[r2SCAN] MgCo2In5 in P4_2/m, #84: net magnetization = 0.12 Bohr magnetons per atom
[r2SCAN] Mg6ZnIn3 in P2_1/m, #11: average QTAIM atomic volume of Mg = 9.0 Å^3, average QTAIM atomic volume of Zn = 33.4 Å^3, average QTAIM atomic volume of In = 42.7 Å^3
[r2SCAN] Y5B in I4/m, #87: D_calc = 4.13 g/cm^3, energy above the convex hull of competing phases = 155 meV per atom, E_coh per atom = 4.47 eV atom⁻¹, DOS at the Fermi level = 0.81 per eV per atom
[r2SCAN] La4RuIn12 in Im-3m, #229: La-site Vzz = 4.61 ×10²¹ V/m², asymmetry parameter of the electric field gradient at La = 0.00, La quadrupolar coupling magnitude = 23.0 MHz, highest-frequency La NQR line = 4.92 MHz, Ru-site Vzz = 0.00 ×10²¹ V/m²
[r2SCAN] BaCuP in P-6m2, #187 (remark: signs depend on the cell's orientation): piezoelectric constant d22 = -3.0 pC/N
[r2SCAN with HSE06 band edges] BP(001) with an IrSi overlayer (remark: this method failed a lab check: a barrier's change between two contacts on one III–V crystal; this method failed a lab check: a barrier's change between two nitrides or other such compounds on Si or Ge): Schottky barrier height for electrons = 1.28 eV, Schottky barrier height for holes = 0.67 eV
[revPBE+D3] ceria (CeO2) in Fm-3m: ΔHf = -3.38 eV atom⁻¹; vs experiment: formation enthalpy = -1088.7 kJ/mol (298 K)
[HSE06 with spin–orbit coupling] BaCaTa2O7 in Immm, #71, electrons as charge carriers: max. power factor/τ (T = 300 K) = 6.9 ×10¹⁰ W/(m K² s), max. power factor/τ (T = 600 K) = 19 ×10¹⁰ W/(m K² s), max. power factor/τ (T = 900 K) = 31 ×10¹⁰ W/(m K² s)